Calculated properties

[r2SCAN] CaSc2TiO6 (space group R3): O c-axis RMS displacement at 298 K = 0.080 Å, √⟨u_⊥c²⟩ of O at 298 K = 0.076 Å
[r2SCAN+rVV10] CdZn3Se4 (space group P-4m2): one-dimensional r.m.s. amplitude of vibration of cadmium atoms at 298 K = 0.131 Å, one-dimensional r.m.s. amplitude of vibration of zinc atoms at 298 K = 0.116 Å, one-dimensional r.m.s. amplitude of vibration of selenium atoms at 298 K = 0.103 Å
[r2SCAN] BaYPd2In4 (space group Amm2): reflectivity (450 nm) = 57 %, reflectivity (550 nm) = 57 %, reflectivity (633 nm) = 54 %, reflectivity (650 nm) = 53 %
[r2SCAN] Sc3NiPt2 (space group P-3m1): DOS at EF = 0.58 per eV per atom
[HSE06, with r2SCAN's spin-orbit correction] Sr3Ca6Sn2GeS12 (space group Pmm2): computed bandgap of the photodiode absorber = 1.05 eV
[r2SCAN] La2Ag3AuSn4 (space group P-4m2): mean atoms-in-molecules (AIM) charge on La = 1.56 e, mean atoms-in-molecules (AIM) charge on Ag = -0.57 e, mean atoms-in-molecules (AIM) charge on Au = -0.98 e, mean atoms-in-molecules (AIM) charge on Sn = -0.11 e
[r2SCAN] Mg6RhGa12 (space group R-3): volume-normalised absorption cross-section of a small spherical particle in water over 400–700 nm = 8.2 μm²/μm³, volume-normalised absorption cross-section of a small spherical particle in water over 700–1350 nm = 2.1 μm²/μm³
[PBEsol] CrFe2Co (space group I-4m2): ΔEf = 0.03 eV/atom
[r2SCAN+rVV10] Bi2MgO6 (101)/Rb2Se (111): W_sep = 1.13 J m-2, minimum interfacial distance = 1.82 Å
[r2SCAN+rVV10] Co2MnSi (110)/CrN (100) (remark: this method failed a lab check: work of separation): W_sep = 2.26 J m-2
[r2SCAN] Dy3NiSi2 (space group Pnma): mean Dy Bader volume = 18.5 Å^3, mean Ni Bader volume = 18.0 Å^3, mean Si Bader volume = 28.1 Å^3
[r2SCAN] Ho3Al2 (space group P4_2/mnm): maximum ρλ over the transport axes = 58.8 ×10⁻¹⁶ Ω m²
[r2SCAN] Fe3Al (space group Immm): free-carrier plasma energy without interband screening = 5.84 eV, minimum principal-axis bare plasma energy ħω_p,min = 5.56 eV, lowest plasmon energy ħω_pl = 17.41 eV, plasmonic FOM (−Re ε/Im ε) at 633 nm = 0.16, absorptance averaged over the solar spectrum in the opaque limit = 38 %, fraction of daylight transmitted by a 10-nm-thick film = 27 %
[r2SCAN+rVV10] Al0.92Hf0.08O0.616N0.616 glass (remark: a learned potential made the glass; this method failed its lab check; its conductivities tend to be low): thermal conductivity at room temperature from Allen-Feldman theory = 1.30 W/(m·K), thermal diffusivity α at room temperature = 0.553 mm²/s
[r2SCAN] La3Zn2Ga3 (space group Cmcm): ΔEf = -0.62 eV/atom
[r2SCAN] Sc3Ir2PdSn3 (space group P-62m): incompressibility = 135 GPa
[r2SCAN+rVV10] Y3HfO(OH)11 (space group P1): G = 35 GPa, Young's modulus of elasticity = 93 GPa
[r2SCAN] La2RuIn (space group Amm2): free-carrier plasma energy without interband screening = 3.34 eV, minimum principal-axis bare plasma energy ħω_p,min = 2.45 eV, lowest plasmon energy ħω_pl = 10.64 eV, plasmonic FOM (−Re ε/Im ε) at 633 nm = 0.02, absorptance averaged over the solar spectrum in the opaque limit = 42 %, fraction of daylight transmitted by a 10-nm-thick film = 21 %
[r2SCAN] CaLaNi2 (space group Amm2): magnetization M = 0.00 μB per atom
[r2SCAN] TiNi2Ru (space group P4/mmm): real part of the dielectric function at 633 nm = 4.7, imaginary relative permittivity (2nk) at 633 nm = 47
[r2SCAN+rVV10 with HSE06 band edges] WMoSe4 (space group P-6m2), Re-for-Mo substitution: ZPL (h⁺ capture at q = 0) = 0.86 eV, Franck–Condon shift for hole capture at charge 0 = 0.21 eV, average phonon energy for hole capture in charge state 0 = 19 meV, lower bound on the Huang–Rhys factor S for hole capture in charge state 0 = 11.2, classical activation energy for non-radiative capture of a hole by the defect with charge 0 = 0.51 eV, emission peak energy for radiative hole capture in charge state 0 = 0.65 eV
[HSE06+SOC] AgRhF4 (space group P2_1/c), p-type conduction: thermoelectric power at 900 K and a carrier density of 1e+18 cm⁻³ = 764 uV/K, thermoelectric power at 900 K and a carrier density of 1e+19 cm⁻³ = 566 uV/K, thermoelectric power at 900 K and a carrier density of 1e+20 cm⁻³ = 368 uV/K, thermoelectric power at 900 K and a carrier density of 1e+21 cm⁻³ = 175 uV/K
[r2SCAN] HfAl3 on a GaN (0001) substrate: interfacial energy per unit area (γ_int) = -0.66 J m-2
[r2SCAN] La3Ge6N11 (space group P4bm): mean phonon frequency ⟨ω⟩ for La atoms = 125 cm^-1, mean phonon frequency ⟨ω⟩ for Ge atoms = 283 cm^-1, mean phonon frequency ⟨ω⟩ for N atoms = 532 cm^-1